{"compound": "sudburyite (PdSb)", "space_group": "P63/mmc", "system": "+2% biaxial strain in the (0001) plane", "measured": "unstrained PdSb (B8_1, P63/mmc): band gap 0 eV (a metal, no gap)", "method": "PBE+rVV10L", "computed Eg [eV]": 0.00}